Simulation summary

crystal	space group	method	width of hyperbolic range [eV]	mean interband ε2 from 800 to 2500 nm
Rh4Cu3Sb	I4/mmm	DFT-r2SCAN	0.00	33